First-principles data

We ran DFT-r2SCAN on hexagonal WH (tungsten monohydride) [P6$_{3}$/mmc, hexagonal] and found that its total DOS at the Fermi energy calculated with SOC is 0.26 per eV per atom and its spin-orbit-corrected cohesive energy E$_{coh}$ is 4.77 eV/atom.

We ran DFT-r2SCAN on Hf4AgIn [Cmmm] and found that its total DOS at the Fermi energy calculated with SOC is 0.69 per eV per atom.